## monoclinic Mg2B2O5
derived from r2SCAN and from diffusion Monte Carlo on cohesion (with LDA's fixed nodes) results
cohesive energy per volume by diffusion Monte Carlo: 0.642 eV/Å³